Calculated properties

We ran DFT-r2SCAN on rhombohedral AgInSe₂ (R3̄m) and found that its unit cell volume (hexagonal axes) is 270.7 Å³ and its number of atoms in the cell is 12.
We ran r2SCAN+rVV10 on tetragonal SrHgI (P4/nmm) and found that its volume of the conventional unit cell (6 atoms) is 205.1 Å³.
When orthorhombic LiZn₂Ga (Pmmn) is calculated with DFT-r2SCAN, the conventional cell volume (Z = 2) is 115.8 Å³.
We ran PBEsol+D3 on Cs3AuCl2 (I4/mmm) and found that its unit cell volume is 473.3 Å³ and its number of formula units Z is 2.